formula; symmetry; case; method; remark; result; experiment
Ti6InSn; Pm-3; -; r2SCAN; -; "Ti local moment 0.82 μB; Sn local moment -0.05 μB"; -
ZrSn2O6; P-31m, No. 162; -; r2SCAN; -; "bulk modulus divided by modulus of rigidity 1.99; compressional wave velocity 7.26 km s⁻¹; transverse elastic wave velocity vt 3.98 km s⁻¹; average sound velocity 4.44 km s⁻¹; characteristic Debye temperature Θ 574 K; minimum lattice thermal conductivity 1.6 W/(m K)"; -
Lu7Ni2Te2; Imm2, No. 44; -; r2SCAN; -; total spin magnetic moment with spin-orbit coupling 0.82 μB per formula unit; -
MnScGaS4; Pnma, No. 62; temp. 600 K; r2SCAN; -; "50% quantile of the κL-weighted phonon frequency distribution for a 100 nm grain size 51 cm⁻¹; 90% quantile of the κL-weighted phonon frequency distribution for a 100 nm grain size 153 cm⁻¹"; -
benavidesite (Pb4MnSb6S14); -; -; r2SCAN; -; "energy above the convex hull 3 meV atom⁻¹; cohesive energy 3.34 eV/atom; mass per unit volume 5.42 g/cc; energy of formation including the spin-orbit interaction -0.450 eV/atom"; density 5.612 g/cm³ (monoclinic, calculated from X-ray cell)
SrMg11Pd; C2/m, No. 12; -; r2SCAN; -; "unscreened free-carrier plasma energy ħω_p 4.90 eV; lowest unscreened intraband plasma energy over electric-field directions 4.65 eV; position of the lowest plasmon resonance 10.72 eV; plasmonic FOM (−Re ε/Im ε) at 633 nm 1.4; αs (opaque sample) 20 %; fraction of daylight transmitted by a 10-nm-thick film 27 %"; -
HfO2; -; La migration by the vacancy mechanism, monoclinic, on Hf's site, paired with a vacancy of Hf, charge -5; RPA+ on HSE06's orbitals; this method missed its lab check; energy barrier to migration along [0 0 1] 3.13 eV; -
Nb3B4; Immm, No. 71; +3.6% uniaxial strain parallel to [100]; r2SCAN; -; "d_max from B to its first coordination shell 1.896 Å; average lateral strain -0.720 %"; -